Simulation summary

| Compound | Symmetry | System | Functional | Remark | Result |
|---|---|---|---|---|---|
| K2AgSb3O9 | Pn-3 | O vacancy, site 12f at 0.61 0.25 0.25, in the growth that favours it most | r²SCAN with HSE06 band edges | further charges may be stable | E_f(q = +2, E_F = E_VBM) -0.40 eV; E_f(q = +1, E_F = E_VBM) 1.09 eV; E_f(q = 0, E_F = E_VBM) 2.81 eV |
| InO | I4/mmm | Cl_O, under the most favorable growth conditions for the defect | r²SCAN with HSE06 band edges | - | E_f(q = 0, E_F = E_VBM) 1.89 eV; E_f(q = -1, E_F = E_VBM) 3.65 eV |
| Cd3Se2S | Cc | N_S, under the most favorable growth conditions for the defect | r²SCAN+rVV10 with HSE06 band edges | - | E_f(q = +3, E_F = E_VBM) 3.55 eV; E_f(q = +2, E_F = E_VBM) 3.44 eV; E_f(q = 0, E_F = E_VBM) 3.53 eV; E_f(q = -1, E_F = E_VBM) 3.73 eV |
| double perovskite Ba2ZnMoO6 | - | V_Zn, under the most favorable growth conditions for the defect | r²SCAN with HSE06 band edges | - | E_f(q = +1, E_F = E_VBM) 1.80 eV; E_f(q = -2, E_F = E_VBM) 5.22 eV |
| LaCuOSe | P4/nmm | V_O, under the most favorable growth conditions for the defect | r²SCAN with HSE06 band edges | further charges may be stable | E_f(q = +2, E_F = E_VBM) 0.40 eV; E_f(q = +1, E_F = E_VBM) 1.34 eV; E_f(q = 0, E_F = E_VBM) 3.25 eV |
| GeAsSe | Pnna | Br_Se, under the most favorable growth conditions for the defect | r²SCAN+rVV10 with HSE06 band edges | further charges may be stable | E_f(q = +1, E_F = E_VBM) 0.01 eV; E_f(q = 0, E_F = E_VBM) 1.52 eV; E_f(q = -1, E_F = E_VBM) 3.01 eV |
| AgP15 | P-1 | P vacancy, site 2i at 0.37 0.55 0.63, in the growth that favours it most | r²SCAN+rVV10 with HSE06 band edges | further charges may be stable | E_f(q = +1, E_F = E_VBM) 0.79 eV; E_f(q = 0, E_F = E_VBM) 1.75 eV; E_f(q = -1, E_F = E_VBM) 2.69 eV |
| Ba2GaNbO6 | Fm-3m | K_Ba, under the most favorable growth conditions for the defect | r²SCAN with HSE06 band edges | - | E_f(q = +1, E_F = E_VBM) 1.86 eV; E_f(q = 0, E_F = E_VBM) 1.91 eV; E_f(q = -1, E_F = E_VBM) 2.42 eV |
| Tl2TeO3 | P21/c | Cl on O's site, site 4e at 0.11 0.7 0.34, in the growth that favours it most | r²SCAN+rVV10 with HSE06 band edges | further charges may be stable | E_f(q = +1, E_F = E_VBM) -0.43 eV; E_f(q = -1, E_F = E_VBM) 4.39 eV |
| BaPd(PO4)2 | C2/m | H_i, assuming phase equilibrium with the bulk decomposition products | r²SCAN with HSE06 band edges | further charges may be stable | E_f(q = +1, E_F = E_VBM) -0.96 eV; E_f(q = 0, E_F = E_VBM) 0.55 eV |
| tetragonal YPO4 | - | O_i, under the most favorable growth conditions for the defect | r²SCAN with HSE06 band edges | - | E_f(q = +1, E_F = E_VBM) 2.48 eV; E_f(q = 0, E_F = E_VBM) 3.55 eV; E_f(q = -1, E_F = E_VBM) 7.29 eV; E_f(q = -2, E_F = E_VBM) 12.01 eV |
| Ag3AsSe4 | Pmn21 | Ag_i, under the most favorable growth conditions for the defect | r²SCAN+rVV10 with HSE06 band edges | further charges may be stable | E_f(q = +1, E_F = E_VBM) -0.18 eV; E_f(q = 0, E_F = E_VBM) 0.69 eV; E_f(q = -1, E_F = E_VBM) 1.48 eV |
| Mo2SeS3 | P3m1 | S on Mo's site, site 1a at 0 0 0, in the growth that favours it most | r²SCAN+rVV10 with HSE06 band edges | further charges may be stable | E_f(q = 0, E_F = E_VBM) 4.25 eV; E_f(q = -1, E_F = E_VBM) 4.97 eV; E_f(q = -2, E_F = E_VBM) 6.29 eV |
| InAl3Sb4 | P-43m | Ce on In's site, in the growth that favours it most | r²SCAN+rVV10 with HSE06 band edges | - | E_f(q = +2, E_F = E_VBM) 2.89 eV; E_f(q = +1, E_F = E_VBM) 2.52 eV; E_f(q = 0, E_F = E_VBM) 2.55 eV; E_f(q = -2, E_F = E_VBM) 5.58 eV; E_f(q = -3, E_F = E_VBM) 7.98 eV |
| Cd3BeS4 | P-43m | Be_i, under the most favorable growth conditions for the defect | r²SCAN with HSE06 band edges | further charges may be stable | E_f(q = +2, E_F = E_VBM) -1.99 eV |
| CaTi2O5 | Pbam | V_Ti, Wyck. 4e, frac. coords 0 0 0.24, defect's lowest-energy growth limit | r²SCAN with HSE06 band edges | further charges may be stable | E_f(q = -2, E_F = E_VBM) 9.50 eV; E_f(q = -3, E_F = E_VBM) 11.48 eV; E_f(q = -4, E_F = E_VBM) 13.40 eV |